Calculated properties

compound, space group, theory, average volume of cobalt atoms by Bader partitioning [Å3], average volume of palladium atoms by Bader partitioning [Å3], average volume of platinum atoms by Bader partitioning [Å3]
Co5PdPt2, I4/mmm, r²SCAN, 10.6, 14.2, 17.3